In2AlN3 (space group #119) was studied in MACE-MPA-0 (machine-learned potential), where its unit cell volume (Z = 2) equals 167.5 Å³.

Within GFN1-xTB (tight binding), InGa2P3 (space group #119) is found to have a cell volume (Z = 2) of 281.2 Å³.

ZrAl4C4 (space group #166) was studied in r²SCAN, where its unit-cell volume (hexagonal axes) equals 319.4 Å³ and its number of formula units Z equals 3.

Cd4MnS5 (space group R3m) was studied in PET-OMat-S (machine-learned potential), where its unit cell volume (hexagonal axes, 30 atoms) equals 759.3 Å³ and its volume per atom equals 25.31 Å³.

Within r2SCAN+rVV10, MnVTe2 (space group #166) is found to have a volume of the conventional unit cell (hexagonal axes) of 284.9 Å³ and a number of atoms in the cell of 12.

Within r²SCAN, Ni5CdAs (space group #123) is found to have a volume of the unit cell of 89.61 Å³ and a number of atoms in the cell of 7.

Pb2Mg2SeTe3 (space group #115) was studied in PET-OMAD-S (machine-learned potential), where its cell volume equals 296.3 Å³, its number of atoms in the cell equals 8 and its volume per atom equals 37.04 Å³.

Within MACE-MPA-0 (machine-learned potential), GeSi2 (space group #12) is found to have a conventional cell volume of 514.0 Å³, a number of formula units Z of 8 and a volume per atom of 21.41 Å³.

Within r²SCAN, Rb4TiNb18O49 (space group #71) is found to have a cell volume V of 2189 Å³ and a number of atoms in the cell of 144.

Within WC, Au2Cu (space group P4/nmm) is found to have a conventional cell volume (6 atoms) of 92.72 Å³.

Within SevenNet-0 (machine-learned potential), NiFe (space group #221) is found to have a conventional cell volume (2 atoms) of 23.08 Å³.

AlNiP (space group #129) was studied in r²SCAN, where its volume of the unit cell (Z = 2) equals 78.35 Å³ and its volume per atom equals 13.06 Å³.

Within r²SCAN, ZnMgS2 (space group #123) is found to have a cell volume of 67.69 Å³, a number of formula units Z of 1 and a volume per atom of 16.92 Å³.

Ba2HgGe (space group Fm-3m) was studied in r²SCAN, where its unit-cell volume (16 atoms) equals 548.6 Å³ and its volume per atom equals 34.28 Å³.

Li2TaNbO6 (space group #38) was studied in MACE-MPA-0 (machine-learned potential), where its cell volume (20 atoms) equals 293.8 Å³.

Within LDA, zinc-blende SnC (space group F-43m) is found to have a unit cell volume of 125.1 Å³, a number of atoms in the cell of 8 and a volume per atom of 15.63 Å³.